{"formula": "TaSbO5", "sg": "I4mm, No. 107", "xc": "DFT (PBE)", "cell volume V [Å³]": 266.2, "number of atoms in the cell": 14}
{"formula": "Mg2SiO4", "sg": "I4/mmm", "xc": "DFT (PBE)", "cell volume V (14 atoms) [Å³]": 131.1}
{"formula": "W7Ta", "sg": "I4/mmm, No. 139", "xc": "hybrid DFT (HSE06)", "cell volume V (Z = 2) [Å³]": 256.6}
{"formula": "PdTi", "sg": "R-3m, No. 166", "xc": "MEAM (force field)", "cell volume V (hexagonal axes) [Å³]": 93.86, "number of formula units Z": 3}